Calculated properties

[r2SCAN+U+rVV10] trigonal Br6MnTh [P-31m, No. 162]: V/N = 34.0 Å³ per atom
[r2SCAN meta-GGA] hexagonal C2SiTa3 [P6_3/mmc, No. 194], isolated Cu impurity: ΔH_sol(Cu) = -0.19 eV, E_sol(Cu) at the solubility limit = -0.01 eV, relaxation volume of the Cu solute = -0.3 Å3, solution enthalpy difference (at saturation minus from the element) = 0.19 eV